{"compound": "monoclinic GeRh₄Zn₅", "space_group": "C2/m, no. 12", "method": "r2SCAN", "remark": "metallic, and in good metals electrons carry most of the heat", "bulk over shear modulus": 2.85, "longitudinal sound speed [km/s]": 5.01, "transverse sound speed [km/s]": 2.45, "mean sound speed [km/s]": 2.75, "Debye temperature [K]": 343, "minimum lattice thermal conductivity [W/(m K)]": 0.97}
{"compound": "tetragonal AuGa₂Rh₃", "space_group": "P4/mmm, no. 123", "method": "r2SCAN", "wavelength (dip in reflectance) [nm]": 620, "reflectance (dip in reflectance) [%]": 53}
{"compound": "trigonal Mg₅O₆Zn", "space_group": "P3̄m1, no. 164", "system": "at 10 GPa", "method": "HSE06+BSE", "binding energy of the lowest direct exciton [eV]": 0.668, "refractive index at 589 nm with excitons": 1.831}
{"compound": "tetragonal AgGeInSe₄", "space_group": "I4̄, no. 82", "method": "MACE-MPA-0 (machine-learned potential)", "remark": "without LO-TO splitting", "highest zone-center phonon frequency [cm⁻¹]": 233}